Simulation summary

(ClO₂F)₂·HF (P1) by r²SCAN+rVV10 → shear modulus 5 GPa, modulus of elasticity in tension 12 GPa
AgMnAuO₄ (Imma) by r²SCAN+U → shear modulus 30.0 GPa, modulus of elasticity in tension 83.6 GPa, Poisson's ratio σ 0.39, ρ_calc 7.97 g/cm^3, bulk modulus −V(∂P/∂V) 127 GPa, universal anisotropy index A^U 2.6
LaNiAgSn₂ (P4/nmm) by r2SCAN meta-GGA → shear modulus 38.7 GPa, modulus of elasticity in tension 101 GPa, Poisson's ratio σ 0.31, ρ_calc 8.15 g/cm^3, bulk modulus −V(∂P/∂V) 88.7 GPa, universal anisotropy index A^U 0.33
Ru₂ZnAl₃ (P4/mmm) by r2SCAN meta-GGA → shear modulus 100 GPa, modulus of elasticity in tension 252 GPa, Poisson's ratio σ 0.26, ρ_calc 7.06 g/cm^3, bulk modulus −V(∂P/∂V) 172 GPa, universal anisotropy index A^U 0.09
Ru₃OsGa₄Al₄ (P4mm) by r2SCAN meta-GGA → shear modulus 131 GPa, modulus of elasticity in tension 318 GPa
ZrPd₂Al₃ (P6/mmm) by r2SCAN meta-GGA → shear modulus 82.3 GPa, modulus of elasticity in tension 208 GPa, Poisson's ratio σ 0.26, ρ_calc 6.49 g/cm^3, bulk modulus −V(∂P/∂V) 145 GPa, universal anisotropy index A^U 0.06
Ba₇SnW₁₆O₄₈ (Cm) by r2SCAN meta-GGA → shear modulus 41 GPa, modulus of elasticity in tension 107 GPa
CsCl-type DyCd by r2SCAN meta-GGA → shear modulus 29.3 GPa, modulus of elasticity in tension 76.2 GPa, Poisson's ratio σ 0.30, ρ_calc 8.87 g/cm^3, bulk modulus −V(∂P/∂V) 63.1 GPa, universal anisotropy index A^U 1.6
LuCuS₂ (P3m1) by r2SCAN meta-GGA → shear modulus 39.7 GPa, modulus of elasticity in tension 103 GPa, Poisson's ratio σ 0.30, ρ_calc 6.49 g/cm^3, bulk modulus −V(∂P/∂V) 84.0 GPa, universal anisotropy index A^U 0.67
La₃B₄ (Immm) by r2SCAN meta-GGA → shear modulus 32.2 GPa, modulus of elasticity in tension 82.5 GPa, Poisson's ratio σ 0.28, ρ_calc 5.54 g/cm^3, bulk modulus −V(∂P/∂V) 57.3 GPa, universal anisotropy index A^U 6.5
Cs₃Eu₄CdMo₈O₃₂ (P1) by r2SCAN meta-GGA → shear modulus 19 GPa, modulus of elasticity in tension 50 GPa
MgCu2-type SrAl₂ (Fd3̄m) by r2SCAN meta-GGA → shear modulus 40.5 GPa, modulus of elasticity in tension 96.3 GPa, Poisson's ratio σ 0.19, ρ_calc 3.33 g/cm^3, bulk modulus −V(∂P/∂V) 51.8 GPa, universal anisotropy index A^U 0.00; vs lab value: SrAl2 (orthorhombic, Imma): density = 3.12 g/cm³
LaYPt₄Sn₂ (P6̄m2) by r2SCAN meta-GGA → shear modulus 45.2 GPa, modulus of elasticity in tension 121 GPa, Poisson's ratio σ 0.34, ρ_calc 12.2 g/cm^3, bulk modulus −V(∂P/∂V) 121 GPa, universal anisotropy index A^U 0.12
NiPdGe₂ (Pmc2₁) by r2SCAN meta-GGA → shear modulus 60.7 GPa, modulus of elasticity in tension 159 GPa, Poisson's ratio σ 0.31, ρ_calc 8.76 g/cm^3, bulk modulus −V(∂P/∂V) 142 GPa, universal anisotropy index A^U 1.3
In4Sb3P (Pmm2) by r²SCAN+rVV10 → shear modulus 24 GPa, modulus of elasticity in tension 63 GPa
SrSnSe₂F (P4/nmm) by r2SCAN meta-GGA → shear modulus 20.5 GPa, modulus of elasticity in tension 52.5 GPa, Poisson's ratio σ 0.28, ρ_calc 5.26 g/cm^3, bulk modulus −V(∂P/∂V) 34.3 GPa, universal anisotropy index A^U 1.7